[r²SCAN+rVV10] monoclinic TiKPSe5 (space group C2/m): computed band gap = 1.05 eV
[HSE06 hybrid DFT] orthorhombic NbInNiS3 (space group Cmcm): computed band gap = 0.00 eV
[r2SCAN meta-GGA] hexagonal Mo2Cs3O7Br (space group P63/mmc): computed band gap = 3.37 eV
[HSE06 hybrid DFT] RbYIn2Cl6 (space group R3): computed band gap = 4.22 eV
[HSE06 hybrid DFT] monoclinic CoCu2Cl5 (space group Cm): computed band gap = 0.00 eV
[DSH] tetragonal InCuMg2Se4 (space group I-42m), on the lattice of Mg2CuGaSe4: computed band gap = 2.75 eV
[HSE06 hybrid DFT] rhombohedral Mn4BiSe8 (space group R-3m): computed band gap = 0.00 eV
[HSEsol] orthorhombic AgPtLa2Mg4 (space group Amm2), (110) slab, 5.8 Å film: computed band gap = 0.00 eV